Calculated properties

Li3Cr2TiSe6 in C2/m / r²SCAN / conduction-band effective mass along the bc-plane normal 0.91 m_e / electron effective mass along the c axis 3.0 m_e / me*[010] 3.2 m_e
Pt2Au4Ga in I4/mmm / r2SCAN, from the Fermi surface / average plasma frequency ωp 7.57 eV
Sn₄MnTe₅(100) slab in I4, tetragonal, terminated by Te over Sn / r2SCAN+rVV10 / specific surface energy 0.4 J/m^2
CuZr₃Y₃Te₂(112̄0) slab in P6̄2m, hexagonal, terminated by 2 Zr over CuTe₂ / r²SCAN / work function 3.1 eV
Ga₂Pt₂Ba in P2₁/c, monoclinic / r²SCAN / enthalpy of formation -0.9 eV per atom
NiMgP₂O₇ in P1, triclinic / r2SCAN+U / mean atomic volume 11 Å³/atom
Al₂In₄P₃As₃ in P3m1, trigonal, in the unit cell of In₄Ga₂P₃As₃ / r2SCAN0 / theoretical lowest direct bandgap 2.293 eV
SnCa₂S₄ in Cmmm, orthorhombic / HSE06 / theoretical energy band gap 2.1 eV; vs observed: SnCa2S4 (orthorhombic): band gap 2.32 eV
Si₅CGe₄ in P1, triclinic, As substituting for Ge (site 4 of 4), site fraction 1/12 / HSE06 / substitution energy 0.5 eV
TaTiO₄ in Cmm2, orthorhombic / r²SCAN / D_calc 7.18 g/cc / energy relative to competing phases -8 meV/atom / E_coh per atom 7.15 eV per atom / D(EF) 0.21 per eV per atom
Ga₃Cu₅La₂ in P4mm, tetragonal / r²SCAN / mean atomic volume 18 Å³/atom
1T-titanium disulphide in P3̄m1, trigonal, As substituting for Ti, site fraction 1/9 / r2SCAN+D3(BJ) / substitution energy 4.8 eV
Pt₂B in Pnnm, orthorhombic / HSE06 (remark: doubtful: it includes the strain energy of another functional's geometry) / enthalpy of formation -0.4 eV per atom
SnTaRu₂ in I4/mmm, tetragonal / r²SCAN / worst-axis resistivity scaling figure of merit ρ0 × λ 53.7 ×10⁻¹⁶ Ω m²
Ga₂CdAu in Cmcm, orthorhombic / PET-OMat-S (machine-learned potential) / lowest Γ-point phonon frequency excluding acoustic modes (imaginary reported as negative) 33.20 cm^-1
Nb8Ni3Ru in C2/m, -2% biaxial strain in the (001) plane / PET-OMAD-S (machine-learned potential) / lowest Γ-point phonon frequency excluding acoustic modes (imaginary reported as negative) 47.34 cm^-1